First-principles data

Ba2MgO3 (P-3m1); DFT-r2SCAN; magnetic moment per formula unit: 0.00 μB
Co2Cu3Al3 (Pmmm, No. 47); DFT-HSE06 (remark: another spin order may be lower); magnetic moment: 3.14 μB/formula unit
Mo2Al3Si (C2, No. 5); DFT-r2SCAN; magnetic moment: 0.00 μB/formula unit
brannerite-type MnV2O6; r²SCAN+U (remark: the magnetic order is undecided); net magnetic moment: 5.00 μB/formula unit
Sr2Ru2O7 (Fd-3m, No. 227); DFT-r2SCAN; magnetic moment per formula unit: 0.17 μB
Cu6MnTaS8 (P-4m2, No. 115); DFT-r2SCAN (remark: the magnetic order is undecided); net magnetic moment: 2.00 μB/formula unit
CoInNi4 (Pm, No. 6); DFT-r2SCAN (remark: another spin order may be lower); net moment per formula unit: 3.67 μB
AgLuTe2 (P-4n2); DFT-r2SCAN; total magnetic moment per formula unit: 0.00 μB
BaTb2O4 (Pnma, No. 62); r²SCAN+rVV10 (remark: 4f moments left out); magnetic moment: 0.00 μB/formula unit
InSnTe2 (R-3m, No. 166); r²SCAN+rVV10; total magnetic moment per formula unit: 0.00 μB
Sb2CrO2Se3 (I4/mmm, No. 139); DFT-HSE06 (remark: other calculations of this phase find no net moment); total magnetic moment: 2.99 μB/formula unit
BaSrMg2Zn2P4 (P21/m, No. 11); r²SCAN+rVV10; total magnetic moment: 0.00 μB/formula unit
Lu2ThPd2 (R-3, No. 148); DFT-r2SCAN; magnetic moment per formula unit: 0.00 μB
ZnCoSi2O6 (C2/c, No. 15); r²SCAN+U; magnetic moment: 0.00 μB per formula unit
CoO(OH) (Pmn21, No. 31); r²SCAN+U; total magnetic moment: 0.00 μB per formula unit
Fe2Si4O11 (P-1, No. 2); r²SCAN+U+rVV10; net magnetic moment: 0.00 μB per formula unit